| formula | space group | method | unit-cell volume [Å³] | number of formula units Z | volume per atom [Å³] |
|---|---|---|---|---|---|
| tetragonal Sr2AsF | I-42d, no. 122 | DFT (r2SCAN) | 422.2 | 4 | 26.39 |